## TiMn2Rh (P4/nmm, #129)
r²SCAN results
net magnetic moment: 0.00 μB per formula unit

## GdInBr6 (C2, #5)
r2SCAN+rVV10 results
remark: the magnetic order is undecided
net magnetic moment: 7.00 μB per formula unit

## BeZnB6 (R-3m)
PBE results
net magnetic moment: 0.00 μB per formula unit

## MnTaS4 (Pmn21)
r2SCAN+rVV10 results
net magnetic moment: 2.98 μB per formula unit

## NiFe2 (C2/m, #12)
PBEsol results
net magnetic moment: 0.00 μB per formula unit

## Cs2GeCl4 (Cmcm, #63)
r2SCAN+rVV10 results
net magnetic moment: 0.00 μB per formula unit

## NiCo3 (P4/mmm, #123)
r²SCAN results
net magnetic moment: 6.32 μB per formula unit

## TaVO4 (Pmmm, #47)
r²SCAN results
remark: another spin order may be lower
net magnetic moment: 1.89 μB per formula unit

## Ag6IrF12 (R-3)
r²SCAN results
remark: the magnetic order is undecided
net magnetic moment: 3.00 μB per formula unit

## CrAsP (C2/m, #12)
r²SCAN results
net magnetic moment: 0.00 μB per formula unit

## manganese thiogallate (MnGa2S4) (C2/c, #15)
r²SCAN results
net magnetic moment: 0.00 μB per formula unit

## MgSb4Te7 (P-3m1, #164)
r2SCAN+rVV10 results
net magnetic moment: 0.00 μB per formula unit

## CoCu (P-6m2, #187)
optB88-vdW results
net magnetic moment: 1.50 μB per formula unit

## Li4Pd3Cu2 (P-1, #2)
r²SCAN results
net magnetic moment: 0.00 μB per formula unit

## TiMo2Au (P4/mmm, #123)
r²SCAN results
remark: the magnetic order is undecided
net magnetic moment: 0.00 μB per formula unit

## CoNi2Cu (P4/mmm)
r²SCAN results
net magnetic moment: 3.25 μB per formula unit